formula & space group & theory & result \\
\hline
Ni₆ZnP & R-3m & r²SCAN & cell volume V (hexagonal axes, 24 atoms) 258.7 Å³; volume per atom 10.78 Å³ \\
ReFe₂Si & Fm-3m & r²SCAN & cell volume V 190.3 Å³; number of formula units Z 4 \\
InGa5PBi5 & P3m1 & PET-MAD-S 1.6 (machine-learned potential) & cell volume V (12 atoms) 372.4 Å³ \\
Ni₂AuAl & P4/mmm & GGA-PBEsol & cell volume V 50.46 Å³; number of formula units Z 1; volume per atom 12.61 Å³ \\
V2MnCo3Si2 & Pn-3m & r²SCAN & cell volume V (16 atoms) 177.6 Å³ \\
AuInGeSe₃ & Cmcm & r²SCAN & cell volume V (24 atoms) 579.8 Å³ \\
iron disilicide (FeSi₂) & Cmce & r²SCAN & cell volume V 586.6 Å³; number of atoms in the cell 48; volume per atom 12.22 Å³ \\
SiSb₃ & R-3m & PET-MAD-S 1.6 (machine-learned potential) & cell volume V (hexagonal axes, Z = 6) 687.9 Å³ \\
AlB₂SbAs₂ & Cm & LDA & cell volume V 205.7 Å³; number of formula units Z 2; volume per atom 17.14 Å³ \\
Pt₄Ag₂Se₃S₃ & P3m1 & HSE03 & cell volume V (12 atoms) 240.7 Å³ \\
WPt₂ & I4/mmm & LDA & cell volume V (6 atoms) 90.40 Å³; volume per atom 15.07 Å³ \\
TiSn₅In₂O₂ & I4/mmm & r²SCAN & cell volume V (Z = 2) 459.2 Å³; volume per atom 22.96 Å³ \\
Pb₂BeSSe₂ & I4mm & GGA-PBEsol & cell volume V (Z = 2) 283.2 Å³ \\
Mo₆SnPt & Pm-3 & GGA-PBEsol & cell volume V 125.7 Å³; number of formula units Z 1 \\
ε1-copper germanide & Pmmn & PET-OMat-S (machine-learned potential) & cell volume V 101.9 Å³; number of atoms in the cell 8 \\
BaY₂Mg₂C₃ & P-1 & r²SCAN & cell volume V (Z = 10) 1879 Å³; volume per atom 23.49 Å³ \\
cubic Laves phase TiCo₂ & - & GGA-PBE & cell volume V (Z = 8) 295.8 Å³ \\
LaHg₃ & P6₃/mmc & r²SCAN & cell volume V (8 atoms) 207.6 Å³; volume per atom 25.95 Å³ \\
Ti₂RhNiAg₂Al₂ & P-4m2 & GGA-PBEsol & cell volume V 116.9 Å³; number of atoms in the cell 8 \\
Na3Li5MnO6 & Cmc21 & PBE+U & cell volume V (60 atoms) 728.4 Å³ \\
YMnS₃ & Pm-3m & PET-OMat-S (machine-learned potential) & cell volume V (5 atoms) 96.81 Å³ \\
C2H6Hg & P21/c & HSE06+D3 & cell volume V 403.5 Å³; number of formula units Z 4 \\
CCPS (CuCrP₂S₆) & C2 & r2SCAN+rVV10 & cell volume V (Z = 2) 381.0 Å³; volume per atom 19.05 Å³ \\
Nb₄W₂SiGe₃ & Amm2 & GGA-PBEsol & cell volume V 313.7 Å³; number of formula units Z 2 \\